TlTaCl6 (No. 15)
functional: r2SCAN+rVV10
number of electrons in occupied 6s states per Tl atom: 2.0
DOS-weighted average of E − E_VBM over occupied Tl 6s states: -2.55 eV
number of electrons in occupied 6p states per Tl atom: 0.7
number of electrons in occupied 5d states per Ta atom: 3.2
number of electrons in occupied 3p states per Cl atom: 5.3
DOS-weighted average of E − E_VBM over occupied Cl 3p states: -1.58 eV

SrAl2Ge2O8 (No. 147)
functional: DFT (PBEsol)
polycrystalline shear modulus in the Voigt-Reuss-Hill approximation: 34.92 GPa
modulus of elasticity (Hill average): 92.56 GPa
elastic stiffness constant C11: 153.5 GPa
elastic stiffness constant C12: 76.99 GPa
elastic stiffness constant C13: 53.81 GPa
elastic stiffness constant C33: 127.4 GPa

LaY3Ag2 (No. 123)
functional: DFT (r2SCAN)
single-crystal elastic constant C11: 78.5 GPa
single-crystal elastic constant C12: 36.5 GPa
single-crystal elastic constant C13: 34.8 GPa
single-crystal elastic constant C33: 62.8 GPa
single-crystal elastic constant C44: 30.2 GPa
single-crystal elastic constant C66: 22.6 GPa

glassy Al2HfO5, Nb substitutional on Hf, site-averaged
functional: hybrid DFT (HSE06)
remark: this method missed its lab check; a learned potential made the glass
Et − EV, vertical transition +1 → 0: 4.90 eV
vertical charge transition level below the CBM, charge +1 to 0: 0.83 eV
Et − EV, vertical transition 0 → +1: 2.31 eV
vertical charge transition level below the CBM, charge 0 to +1: 3.42 eV
Et − EV, vertical transition -1 → 0: 3.18 eV
vertical charge transition level below the CBM, charge -1 to 0: 2.55 eV

KFeMo2O8 (No. 15)
functional: r2SCAN+U
ρ: 3.47 g/cm3
decomposition energy ΔEd (compound minus competing phases): -9 meV/atom
experiment: KFeMo2O8 (P-3c1): density = 3.36 g/cm³ (directly measured density)

Sc2Te3 (No. 148), CB electrons
functional: HSE06 + spin-orbit coupling
Seebeck coefficient S at T = 600 K and doping concentration 1e+18 cm⁻³: -297 μV/K
Seebeck coefficient S at T = 600 K and doping concentration 1e+19 cm⁻³: -500 μV/K
Seebeck coefficient S at T = 600 K and doping concentration 1e+20 cm⁻³: -308 μV/K
Seebeck coefficient S at T = 600 K and doping concentration 1e+21 cm⁻³: -108 μV/K

1T-VTe2
functional: HSEsol
computed band gap: 0.00 eV

RbClF (No. 139), (001) surface plane, film thickness 9.2 Å
functional: hybrid DFT (HSE06)
conduction band minimum below the vacuum level: 2.03 eV

MgMn2Pt9 (No. 123)
functional: DFT (PBEsol)
ρ: 17.88 g/cm3
average nearest-neighbour interatomic distance: 2.727 Å
lattice constant a: 3.882 Å
c: 11.65 Å
mean bond length between the Mn site and its 12 nearest neighbours: 2.736 Å

WN contact to 4H-SiC(0001)
functional: r2SCAN with HSE06 band edges
remark: this method failed its lab check
electron injection barrier: 1.30 eV
hole injection barrier: 1.84 eV
experiment: WN on SiC (4H): Schottky barrier for electrons = 0.91 eV (n-type, before anneal)

BaAuZn2Ga (No. 107)
functional: DFT (r2SCAN)
single-crystal elastic constant C11: 106 GPa
single-crystal elastic constant C12: 20.9 GPa
single-crystal elastic constant C13: 50.6 GPa
single-crystal elastic constant C33: 80.3 GPa
single-crystal elastic constant C44: 26.1 GPa
single-crystal elastic constant C66: 2.3 GPa

Au2TeBr6 (No. 148)
functional: TM
remark: doubtful: it includes the strain energy of another functional's geometry
formation enthalpy: -0.27 eV atom⁻¹

InGa3PBi3 (No. 156)
functional: r2SCAN+SOC
computed band gap: 0.00 eV

La2Se3 (No. 11), (010) surface plane, film thickness 10.6 Å
functional: DFT (PBEsol)
surface energy σ: 0.76 J/m²

KNa2BaFeTi3Si4O18 (No. 1)
functional: r2SCAN+U
magnetic moment: 0.00 μ_B/atom

Cu3VSe4 (No. 31)
functional: DFT (r2SCAN)
energy relative to the Imm2 phase: -6.11 meV/atom

Ca6GaSb2 (No. 189)
functional: r2SCAN+rVV10
abs(CQ) for Sb: 45.4 MHz
highest Sb NQR frequency: 13.6 MHz

ZrTe (No. 129), under biaxial strain of +2.4% in the (001) plane
functional: DFT-LDA
remark: doubtful
wavenumber of the lowest-lying optical phonon at the Brillouin zone centre (negative if imaginary): 52.67 1/cm

Mg3V2O8 (No. 166), T = 300 K
functional: DFT (r2SCAN)
50% thermal conductivity accumulation frequency: 93 1/cm
90% thermal conductivity accumulation frequency: 271 1/cm

Ni3Mn3S8 (No. 166)
functional: DFT (r2SCAN)
remark: metallic, and in good metals electrons carry most of the heat
ratio of bulk modulus to shear modulus: 1.85
longitudinal acoustic velocity: 5.37 km/s
sound velocity vT (shear mode): 3.01 km/s
average sound speed v_avg: 3.35 km/s
Debye temperature TD: 395 K
minimum lattice thermal conductivity: 1.0 W/(m·K)

AgCdAlS3 (No. 8)
functional: r2SCAN+SOC
volume: 22.6 Å³/atom

RbNp(PO4)2 (No. 12)
functional: r2SCAN+U
number of electrons in occupied 4p states per Rb atom: 6.0
DOS-weighted average of E − E_VBM over occupied Rb 4p states: -7.87 eV
number of electrons in occupied 6d states per Np atom: 1.5
DOS-weighted average of E − E_VBM over occupied Np 6d states: -4.32 eV
number of electrons in occupied 5f states per Np atom: 3.5
DOS-weighted average of E − E_VBM over occupied Np 5f states: -1.30 eV

C10H14O4Pt (No. 2), under 4 GPa pressure
functional: DD-RSH-CAM
computed minimum vertical band gap: 5.071 eV

Gd3Mg3CuIn2 (No. 189)
functional: DFT (r2SCAN)
bare plasma frequency ωpl: 2.30 eV
RMS Fermi velocity: 3.27 ×10⁵ m/s
figure of merit ρ0λ: 34.5 ×10⁻¹⁶ Ω m²
smallest principal plasma frequency: 1.58 eV
maximum plasma frequency: 3.31 eV
resistivity × MFP along the best axis: 18.8 ×10⁻¹⁶ Ω m²